{"compound": "C17H13FO4S", "space_group": "P-1, #2", "method": "r²SCAN+rVV10 shifted to the HSE06 gap", "refractive index at long wavelengths": 1.91, "electronic permittivity": 3.64, "refractive index at 589 nm": 2.04, "birefringence at long wavelengths": 0.612, "birefringence at 589 nm": 0.846, "onset of direct absorption at 1 per μm [eV]": 2.97}
{"compound": "Cs2RbGa9", "space_group": "I-4m2, #119", "method": "r²SCAN shifted to the HSE06 gap", "refractive index at long wavelengths": 5.02, "electronic permittivity": 25.2, "refractive index at 589 nm": 4.67, "birefringence at long wavelengths": 0.750, "birefringence at 589 nm": 1.348, "onset of direct absorption at 1 per μm [eV]": 0.76}
{"compound": "BaSrBiNbO6", "space_group": "P222, #16", "method": "r²SCAN shifted to the HSE06 gap", "refractive index at long wavelengths": 2.22, "electronic permittivity": 4.94, "refractive index at 589 nm": 2.31, "birefringence at long wavelengths": 0.029, "birefringence at 589 nm": 0.038, "Abbe number": 17}
{"compound": "SrCuScTeS2", "space_group": "Cmcm", "method": "r²SCAN shifted to the HSE06 gap", "refractive index at long wavelengths": 2.68, "electronic permittivity": 7.19, "refractive index at 589 nm": 3.17, "birefringence at long wavelengths": 0.244, "birefringence at 589 nm": 0.824, "onset of direct absorption at 1 per μm [eV]": 2.07}
{"compound": "Fr2RbHgF6", "space_group": "Fm-3m", "method": "r²SCAN shifted to the HSE06 gap", "refractive index at long wavelengths": 1.82, "electronic permittivity": 3.32, "refractive index at 589 nm": 1.60, "onset of direct absorption at 1 per μm [eV]": 1.22, "calculated onset above band gap [eV]": 0.17, "onset of direct absorption at 10 per μm [eV]": 1.29}
{"compound": "CaLa2Se4", "space_group": "Cmcm, #63", "method": "r²SCAN+rVV10 shifted to the HSE06 gap", "refractive index at long wavelengths": 2.49, "electronic permittivity": 6.18, "refractive index at 589 nm": 2.71, "birefringence at long wavelengths": 0.050, "birefringence at 589 nm": 0.091, "onset of direct absorption at 1 per μm [eV]": 2.52}
{"compound": "NbRhGe", "space_group": "F-43m", "method": "r²SCAN shifted to the HSE06 gap", "refractive index at long wavelengths": 4.30, "electronic permittivity": 18.5, "refractive index at 589 nm": 5.60, "onset of direct absorption at 1 per μm [eV]": 1.71, "calculated onset above band gap [eV]": 0.37, "onset of direct absorption at 10 per μm [eV]": 2.09}
{"compound": "CoGaCrO4", "space_group": "P4122", "method": "r²SCAN+U shifted to the HSE06 gap", "refractive index at long wavelengths": 2.02, "electronic permittivity": 4.08, "refractive index at 589 nm": 2.07, "birefringence at long wavelengths": 0.005, "birefringence at 589 nm": 0.007, "Abbe number": 31}
{"compound": "Na2CuF4", "space_group": "P2_1/c, #14", "method": "r²SCAN shifted to the HSE06 gap", "refractive index at long wavelengths": 1.40, "electronic permittivity": 1.97, "refractive index at 589 nm": 1.41, "birefringence at long wavelengths": 0.041, "birefringence at 589 nm": 0.044, "Abbe number": 77}
{"compound": "PNH2F2", "space_group": "P2_1/c, #14", "method": "r²SCAN+rVV10 shifted to the HSE06 gap", "refractive index at long wavelengths": 1.58, "electronic permittivity": 2.51, "refractive index at 589 nm": 1.60, "birefringence at long wavelengths": 0.082, "birefringence at 589 nm": 0.093, "Abbe number": 41}
{"compound": "Na3DyI6", "space_group": "C2, #5", "method": "r²SCAN+rVV10 shifted to the HSE06 gap", "refractive index at long wavelengths": 1.93, "electronic permittivity": 3.71, "refractive index at 589 nm": 1.99, "birefringence at long wavelengths": 0.006, "birefringence at 589 nm": 0.007, "Abbe number": 21}
{"compound": "BiMn2O2(AsO4)", "space_group": "Pnma", "method": "r²SCAN+U shifted to the HSE06 gap", "refractive index at long wavelengths": 1.96, "electronic permittivity": 3.86, "refractive index at 589 nm": 2.01, "birefringence at long wavelengths": 0.065, "birefringence at 589 nm": 0.076, "Abbe number": 27}
{"compound": "C14H12Br2O2", "space_group": "C2/c, #15", "method": "r²SCAN+rVV10 shifted to the HSE06 gap", "refractive index at long wavelengths": 1.79, "electronic permittivity": 3.20, "refractive index at 589 nm": 1.83, "birefringence at long wavelengths": 0.276, "birefringence at 589 nm": 0.309, "Abbe number": 24}
{"compound": "Rb4U3SnO12", "space_group": "Im-3m, #229", "method": "r²SCAN shifted to the HSE06 gap", "refractive index at long wavelengths": 2.16, "electronic permittivity": 4.65, "refractive index at 589 nm": 2.26, "onset of direct absorption at 1 per μm [eV]": 3.14, "calculated onset above band gap [eV]": 0.64, "onset of direct absorption at 10 per μm [eV]": 3.20}
{"compound": "C16H12Cl2HgN4O2", "space_group": "P-1", "method": "r²SCAN+rVV10 shifted to the HSE06 gap", "refractive index at long wavelengths": 1.92, "electronic permittivity": 3.69, "refractive index at 589 nm": 2.01, "birefringence at long wavelengths": 0.583, "birefringence at 589 nm": 0.722, "Abbe number": 12}
{"compound": "Tl3Pr2PmS6", "space_group": "C2/m, #12", "method": "r²SCAN+rVV10 shifted to the HSE06 gap", "refractive index at long wavelengths": 2.58, "electronic permittivity": 6.66, "refractive index at 589 nm": 2.77, "birefringence at long wavelengths": 0.023, "birefringence at 589 nm": 0.031, "onset of direct absorption at 1 per μm [eV]": 2.95}